{"compound": "Pt3Mn2Nb", "space_group": "P4/mmm, no. 123", "method": "DFT (r2SCAN)", "E_above_hull [meV per atom]": 9, "cohesive energy (E_coh) [eV per atom]": 5.72, "density of states at the Fermi level [per eV per atom]": 0.24, "γ_band [mJ/(mol K²)]": 3.42, "ρ [g/cm^3]": 14.33, "ΔEf with SOC [eV per atom]": -0.719}
{"compound": "SnPdCe", "space_group": "P-62m, no. 189", "method": "DFT (r2SCAN)", "E_above_hull [meV per atom]": 0.0, "cohesive energy (E_coh) [eV per atom]": 4.71, "density of states at the Fermi level [per eV per atom]": 0.31, "γ_band [mJ/(mol K²)]": 2.19, "ρ [g/cm^3]": 8.66, "ΔEf with SOC [eV per atom]": -0.913}
{"compound": "CrV", "space_group": "Fd-3m, no. 227", "method": "DFT (r2SCAN)", "E_above_hull [meV per atom]": 81, "cohesive energy (E_coh) [eV per atom]": 4.00, "density of states at the Fermi level [per eV per atom]": 1.05, "γ_band [mJ/(mol K²)]": 4.94, "ρ [g/cm^3]": 6.90}
{"compound": "CaAuAl", "space_group": "P-62m", "method": "DFT (r2SCAN)", "E_above_hull [meV per atom]": 53, "cohesive energy (E_coh) [eV per atom]": 3.73, "density of states at the Fermi level [per eV per atom]": 0.53, "γ_band [mJ/(mol K²)]": 3.75, "ρ [g/cm^3]": 6.87, "ΔEf with SOC [eV per atom]": -0.721}
{"compound": "Heusler GaNbRu2", "method": "DFT (r2SCAN)", "E_above_hull [meV per atom]": 0.0, "cohesive energy (E_coh) [eV per atom]": 6.05, "density of states at the Fermi level [per eV per atom]": 0.04, "γ_band [mJ/(mol K²)]": 0.40, "ρ [g/cm^3]": 10.38}
{"compound": "Ga2Cu3Y", "space_group": "Cmmm, no. 65", "method": "DFT (r2SCAN)", "E_above_hull [meV per atom]": 0.0, "cohesive energy (E_coh) [eV per atom]": 4.00, "density of states at the Fermi level [per eV per atom]": 0.34, "γ_band [mJ/(mol K²)]": 4.80, "ρ [g/cm^3]": 7.50}
{"compound": "AuBa2N2", "space_group": "C2/c, no. 15", "method": "DFT (r2SCAN)", "E_above_hull [meV per atom]": 34, "cohesive energy (E_coh) [eV per atom]": 4.10, "density of states at the Fermi level [per eV per atom]": 0.46, "γ_band [mJ/(mol K²)]": 5.45, "ρ [g/cm^3]": 6.66, "ΔEf with SOC [eV per atom]": -0.670}
{"compound": "PdSrBa", "space_group": "C2/m, no. 12", "method": "r²SCAN+rVV10", "E_above_hull [meV per atom]": 36, "cohesive energy (E_coh) [eV per atom]": 3.27, "density of states at the Fermi level [per eV per atom]": 0.39, "γ_band [mJ/(mol K²)]": 2.73, "ρ [g/cm^3]": 4.38}
{"compound": "SrYCu10", "space_group": "Pmmm", "method": "DFT (r2SCAN)", "E_above_hull [meV per atom]": 2, "cohesive energy (E_coh) [eV per atom]": 3.86, "density of states at the Fermi level [per eV per atom]": 0.46, "γ_band [mJ/(mol K²)]": 12.8, "ρ [g/cm^3]": 7.45}
{"compound": "Al2Co2Y", "space_group": "I4/mmm, no. 139", "method": "DFT (r2SCAN)", "E_above_hull [meV per atom]": 113, "cohesive energy (E_coh) [eV per atom]": 4.48, "density of states at the Fermi level [per eV per atom]": 0.18, "γ_band [mJ/(mol K²)]": 2.15, "ρ [g/cm^3]": 5.34}
{"compound": "Pd8Te", "space_group": "I4/mmm, no. 139", "method": "DFT (r2SCAN)", "E_above_hull [meV per atom]": 12, "cohesive energy (E_coh) [eV per atom]": 4.02, "density of states at the Fermi level [per eV per atom]": 0.99, "γ_band [mJ/(mol K²)]": 21.06, "ρ [g/cm^3]": 11.6, "ΔEf with SOC [eV per atom]": -0.122}
{"compound": "In4Au5Ge", "space_group": "P1, no. 1", "method": "DFT (r2SCAN)", "E_above_hull [meV per atom]": 62, "cohesive energy (E_coh) [eV per atom]": 3.22, "density of states at the Fermi level [per eV per atom]": 0.33, "γ_band [mJ/(mol K²)]": 7.8, "ρ [g/cm^3]": 11.8, "ΔEf with SOC [eV per atom]": -0.166}
{"compound": "Bi6Au2PtRh", "space_group": "P21/c, no. 14", "method": "r²SCAN+rVV10", "E_above_hull [meV per atom]": 82, "cohesive energy (E_coh) [eV per atom]": 3.56, "density of states at the Fermi level [per eV per atom]": 0.48, "γ_band [mJ/(mol K²)]": 11.2, "ρ [g/cm^3]": 12.97, "ΔEf with SOC [eV per atom]": -0.006}
{"compound": "TaAl2Sr3O9", "space_group": "P-3m1, no. 164", "method": "DFT (r2SCAN)", "E_above_hull [meV per atom]": 37, "cohesive energy (E_coh) [eV per atom]": 6.27, "density of states at the Fermi level [per eV per atom]": 0.22, "γ_band [mJ/(mol K²)]": 7.7, "ρ [g/cm^3]": 6.15, "ΔEf with SOC [eV per atom]": -3.196}
{"compound": "NiYB4", "space_group": "I4/mmm, no. 139", "method": "DFT (r2SCAN)", "E_above_hull [meV per atom]": 0.0, "cohesive energy (E_coh) [eV per atom]": 6.22, "density of states at the Fermi level [per eV per atom]": 0.28, "γ_band [mJ/(mol K²)]": 4.02, "ρ [g/cm^3]": 5.28}
{"compound": "Ga16Co3", "space_group": "Ccce, no. 68", "method": "DFT (r2SCAN)", "E_above_hull [meV per atom]": 15, "cohesive energy (E_coh) [eV per atom]": 3.24, "density of states at the Fermi level [per eV per atom]": 0.21, "γ_band [mJ/(mol K²)]": 9.5, "ρ [g/cm^3]": 7.26}
{"compound": "K2NaO4", "space_group": "Ibam, no. 72", "method": "DFT (r2SCAN)", "E_above_hull [meV per atom]": 0.0, "cohesive energy (E_coh) [eV per atom]": 3.11, "density of states at the Fermi level [per eV per atom]": 0.05, "γ_band [mJ/(mol K²)]": 0.77, "ρ [g/cm^3]": 2.61}
{"compound": "FeNi5", "space_group": "Amm2", "method": "DFT (r2SCAN)", "E_above_hull [meV per atom]": 63, "cohesive energy (E_coh) [eV per atom]": 4.68, "density of states at the Fermi level [per eV per atom]": 1.05, "γ_band [mJ/(mol K²)]": 14.94, "ρ [g/cm^3]": 9.01}
{"compound": "InPtU", "space_group": "P-62m, no. 189", "method": "DFT (r2SCAN)", "E_above_hull [meV per atom]": 0.0, "cohesive energy (E_coh) [eV per atom]": 5.27, "density of states at the Fermi level [per eV per atom]": 0.71, "γ_band [mJ/(mol K²)]": 5.04, "ρ [g/cm^3]": 13.62, "ΔEf with SOC [eV per atom]": -0.749}
{"compound": "Zn2Pt3Sc", "space_group": "P-3m1, no. 164", "method": "DFT (r2SCAN)", "E_above_hull [meV per atom]": 76, "cohesive energy (E_coh) [eV per atom]": 4.85, "density of states at the Fermi level [per eV per atom]": 0.46, "γ_band [mJ/(mol K²)]": 6.54, "ρ [g/cm^3]": 13.77, "ΔEf with SOC [eV per atom]": -0.808}
{"compound": "Sn2NiTi6", "space_group": "P-62m, no. 189", "method": "DFT (r2SCAN)", "E_above_hull [meV per atom]": 30, "cohesive energy (E_coh) [eV per atom]": 4.71, "density of states at the Fermi level [per eV per atom]": 0.57, "γ_band [mJ/(mol K²)]": 12.06, "ρ [g/cm^3]": 6.11, "ΔEf with SOC [eV per atom]": -0.348}
{"compound": "Ni7Fe5", "space_group": "C2/m, no. 12", "method": "DFT (r2SCAN)", "E_above_hull [meV per atom]": 60, "cohesive energy (E_coh) [eV per atom]": 4.71, "density of states at the Fermi level [per eV per atom]": 0.65, "γ_band [mJ/(mol K²)]": 18.4, "ρ [g/cm^3]": 8.59}
{"compound": "ZnIr3B2", "space_group": "Pmma, no. 51", "method": "DFT (r2SCAN)", "E_above_hull [meV per atom]": 17, "cohesive energy (E_coh) [eV per atom]": 6.16, "density of states at the Fermi level [per eV per atom]": 0.29, "γ_band [mJ/(mol K²)]": 4.02, "ρ [g/cm^3]": 15.55, "ΔEf with SOC [eV per atom]": -0.269}
{"compound": "InAuPtMg", "space_group": "P4mm, no. 99", "method": "DFT (r2SCAN)", "E_above_hull [meV per atom]": 91, "cohesive energy (E_coh) [eV per atom]": 3.85, "density of states at the Fermi level [per eV per atom]": 0.28, "γ_band [mJ/(mol K²)]": 2.60, "ρ [g/cm^3]": 12.52, "ΔEf with SOC [eV per atom]": -0.521}
{"compound": "MoW4Nb", "space_group": "C2/m, no. 12", "method": "DFT (r2SCAN)", "E_above_hull [meV per atom]": 7, "cohesive energy (E_coh) [eV per atom]": 7.38, "density of states at the Fermi level [per eV per atom]": 0.37, "γ_band [mJ/(mol K²)]": 5.22, "ρ [g/cm^3]": 15.84, "ΔEf with SOC [eV per atom]": -0.044}
{"compound": "Sr8ON3", "space_group": "P63mc, no. 186", "method": "r²SCAN+rVV10", "E_above_hull [meV per atom]": 102, "cohesive energy (E_coh) [eV per atom]": 3.68, "density of states at the Fermi level [per eV per atom]": 0.37, "γ_band [mJ/(mol K²)]": 10.3, "ρ [g/cm^3]": 3.84}
{"compound": "Sn3Ga2In3", "space_group": "P-1, no. 2", "method": "DFT (r2SCAN)", "E_above_hull [meV per atom]": 118, "cohesive energy (E_coh) [eV per atom]": 2.71, "density of states at the Fermi level [per eV per atom]": 0.42, "γ_band [mJ/(mol K²)]": 7.84, "ρ [g/cm^3]": 6.79, "ΔEf with SOC [eV per atom]": 0.120}
{"compound": "MgTa2Ir2", "space_group": "P4/mbm", "method": "DFT (r2SCAN)", "E_above_hull [meV per atom]": 120, "cohesive energy (E_coh) [eV per atom]": 6.86, "density of states at the Fermi level [per eV per atom]": 0.57, "γ_band [mJ/(mol K²)]": 6.70, "ρ [g/cm^3]": 14.82, "ΔEf with SOC [eV per atom]": -0.497}
{"compound": "Ru3VNb2", "space_group": "Pmma, no. 51", "method": "DFT (r2SCAN)", "E_above_hull [meV per atom]": 45, "cohesive energy (E_coh) [eV per atom]": 6.35, "density of states at the Fermi level [per eV per atom]": 0.68, "γ_band [mJ/(mol K²)]": 9.66, "ρ [g/cm^3]": 9.98}
{"compound": "CuMgY2", "space_group": "Cmcm, no. 63", "method": "DFT (r2SCAN)", "E_above_hull [meV per atom]": 80, "cohesive energy (E_coh) [eV per atom]": 3.56, "density of states at the Fermi level [per eV per atom]": 0.82, "γ_band [mJ/(mol K²)]": 7.72, "ρ [g/cm^3]": 4.49}
{"compound": "LaSrSeS", "space_group": "R3m, no. 160", "method": "r²SCAN+rVV10", "E_above_hull [meV per atom]": 76, "cohesive energy (E_coh) [eV per atom]": 5.34, "density of states at the Fermi level [per eV per atom]": 0.43, "γ_band [mJ/(mol K²)]": 4.00, "ρ [g/cm^3]": 5.10}
{"compound": "Au7Al2Sn2", "space_group": "P-1", "method": "DFT (r2SCAN)", "E_above_hull [meV per atom]": 62, "cohesive energy (E_coh) [eV per atom]": 3.59, "density of states at the Fermi level [per eV per atom]": 0.32, "γ_band [mJ/(mol K²)]": 8.1, "ρ [g/cm^3]": 12.92, "ΔEf with SOC [eV per atom]": -0.173}